Simulation summary

MnCo3C (Pm-3m); r2SCAN; bulk elastic modulus 212 GPa
Rb2SrBeI4Br2 (Cmc21); HSE06; calculated smallest direct gap 5.04 eV; calculated band gap with SOC 4.79 eV
Am2(CN2)Cl2 (C2/m); r2SCAN; size of the spin moment per americium atom with spin-orbit interaction included 6.11 Bohr magnetons; net spin moment with SOC 13.73 μB per formula unit
LiTaF6 (R-3), S substitutional on F, in the growth limit that most favours this defect; r2SCAN with HSE06 band edges (remark: further charges may be stable); formation energy for E_F in the middle of the band gap 2.27 eV
C17H15N5O2 (P1); r2SCAN+rVV10; CBM effective mass 6.50 m₀
Sc2Co2In (Immm); r2SCAN + spin-orbit coupling; MAE per unit volume 0.058 MJ/m³; magnetocrystalline energy 0.015 meV per magnetic atom
MgSb2Se4 (C2/m); r2SCAN+rVV10; C46 1.6 GPa
LaYZnAl (F-43m); r2SCAN; reflectivity (450 nm) 62 %; reflectivity (550 nm) 57 %; reflectivity (633 nm) 55 %; reflectivity (650 nm) 56 %
CsNaHfO3 (Cmcm); r2SCAN; CBM effective mass 0.48 m₀
InGeTe2 (P21/c); r2SCAN+rVV10; net spin moment 0.00 μB per atom
BaIn6Sn2 (P4/mmm); HSE06; calculated band-gap energy 0.00 eV
Ti4FeIr5 (P4/mmm); r2SCAN; position of the reflectivity dip 670 nm; reflectivity at the dip 48 %
ZnGaAlTeSe3 (P1); r2SCAN+rVV10; calculated lowest direct energy gap with spin–orbit effects 2.08 eV
RuSbTe4 (P2/m), without spin polarization; r2SCAN+rVV10; density 7.23 g/cm3; E_coh 3.44 eV per atom; electronic DOS g(E_F) 0.337 per eV per atom
Mg5Cu3 (P4/mmm); r2SCAN; ΔE_f -0.05 eV per atom
CsFeS2 (Immm); r2SCAN+rVV10; E(VB) − E(VB−1) in the spin channel of the valence-band maximum 0.06 eV
IrNiGe2 (Pmc21); PET-OMat-S (machine-learned potential); lowest zone-center optical phonon frequency (negative if imaginary) 86.76 cm⁻¹
Na3AlB4O9 (P21/m); r2SCAN; r²SCAN energy gap without spin-orbit interaction 5.62 eV
CaAl2Si6O16 (P1); r2SCAN; energy above the ground-state hull 43 meV per atom; E_coh 6.40 eV per atom; density 2.45 g/cm3
Ba2SrFe2O6 (I4/mmm), at 300 K; r2SCAN+U; lattice thermal conductivity (κ_l) along [100] 6.4 W/(m K); κ_ph ∥ b 6.4 W/(m K); lattice part of the thermal conductivity along c 3.7 W/(m K)
NaCaAcBr6 (P-31c); r2SCAN+rVV10; unsigned quadrupole coupling constant (QCC) of Ca 0.213 MHz; highest Ca NQR frequency 0.046 MHz; V_zz at the Ac nucleus 10.2 ×10²¹ V/m²; η of the EFG at Ac 0.00; V_zz at the Br nucleus -8.80 ×10²¹ V/m²; η of the EFG at Br 0.39
MoPt3 (Pmmn), +1.6% biaxial strain in the (100) plane, other dimensions held; MEAM (force field); lowest zone-center optical phonon frequency (negative if imaginary) 56.32 cm⁻¹
SrCuSi2 (Cmcm); r2SCAN; density 4.495 g/cm3; mean NN distance 2.601 Å; a 4.327 Å; lattice parameter b 17.58 Å; lattice parameter c 4.029 Å; average distance from Sr to its 15 nearest neighbors 3.276 Å
Bi2TeS2 (R3m); r2SCAN; bulk elastic modulus 25 GPa
Ni3Al3Si (R-3m); PET-OMat-S (machine-learned potential); ΔE_f -0.49 eV per atom
Pd5Cu4Au (P4/mmm); r2SCAN; ε′(633 nm) -8.2; imaginary part of the dielectric function at 633 nm 19
orthorhombic BaNb2O6(021)/cubic Si(100) stack; r2SCAN+rVV10; work of separation (WoS) 1.63 J/m²; smallest cross-interface atomic separation 1.65 Å; interfacial dipole energy -1.65 eV
BaBi3 (Pm-3m); r2SCAN+rVV10; ε′(633 nm) -18; imaginary part of the dielectric function at 633 nm 16
YOs3Be2Al6 (P6/mmm); r2SCAN; ΔE_f -0.40 eV per atom
β-Li2SO4 (P21/c); r2SCAN; m* of holes at 8° from the c-axis 9.6 m₀; hole effective mass at 8° from the normal to the bc plane 19 m₀; m_h* along b 31 m₀
NaInSiO4 (I-4); r2SCAN; ΔE_f -2.28 eV per atom
AcFeTeO6 (P-31c); r2SCAN+U; electron occupation of the 5s subshell per tellurium atom 0.7; DOS-weighted average of E − E_VBM over occupied Te 5s states -9.22 eV; electron occupation of the 5p subshell per tellurium atom 1.2; DOS-weighted average of E − E_VBM over occupied Te 5p states -5.30 eV; electron occupation of the 2p subshell per oxygen atom 4.9; DOS-weighted average of E − E_VBM over occupied O 2p states -2.53 eV